Calculated properties

At the r2SCAN level, a random alloy of CuSc0.5Ga0.5O2 (R-3m) shows a mixing energy of 27.9 meV/atom, an interaction parameter of 0.447 eV per shared site, a density of 5.38 g/cm³ and a volume above Vegard's law of 0.1 %. At the r2SCAN level, a complex of a hafnium-on-silicon substitution and a boron-on-silicon substitution in α-quartz SiO2 (No. 154) shows a binding energy (positive if they attract) (B_Si(0) + Hf_Si(0) → B_Si–Hf_Si(0)) of 0.42 eV and a binding energy (positive if they attract) (B_Si(-1) + Hf_Si(0) → B_Si–Hf_Si(-1)) of 0.27 eV. At the r²SCAN+U level, monoclinic Ca2FeAl2Si3O13 (No. 11) shows a distance to the next valence band of its spin of 0.17 eV. According to r²SCAN+rVV10, the orthorhombic BaZn2As2 (012) surface (No. 62) has a surface energy of 0.85 J/m².